Formula, Symmetry, Functional, Result
rhombohedral CdHg3ZnS5, R3m, r2SCAN50, unit cell volume (hexagonal axes) 719.5 Å³; number of formula units Z 3
monoclinic TiCoSi, P2_1/m, PBEsol, volume of the unit cell (Z = 6) 227.4 Å³
monoclinic NbVW2Si2C6, Cm, PBEsol, cell volume V 282.6 Å³; number of atoms in the cell 24
tetragonal RuPd2NiGe2, P-4m2, SevenNet-l3i5 (machine-learned potential), unit cell volume (Z = 1) 88.36 Å³
tetragonal BaZnIn3, I4mm, r2SCAN+SOC, volume of the conventional unit cell 274.0 Å³; number of atoms in the cell 10
SrFe2P2, I4/mmm, SevenNet-0 (machine-learned potential), volume of the conventional unit cell (Z = 2) 166.5 Å³
monoclinic NiCr2ZrO6, Pc, r2SCAN+U, unit cell volume (80 atoms) 809.6 Å³; volume per atom 10.12 Å³
cubic NaGa3, Fm-3m, PBE, unit cell volume (Z = 4) 321.5 Å³
RbNa2CuS2, I4/mmm, optB88-vdW, unit cell volume 328.7 Å³; number of formula units Z 2
cubic Au3Ge, Pm-3m, vdW-DF3-opt2, conventional cell volume (4 atoms) 71.54 Å³
cubic Ga4SbN3, P-43m, LDA, cell volume 116.6 Å³; number of atoms in the cell 8
tetragonal Sr2SiPtO6, I4/m, r2SCAN, volume of the unit cell (Z = 2) 223.5 Å³